Computed values

Au2Ni7 (No. 189) | r2SCAN | mean atomic volume 12.5 Å³/atom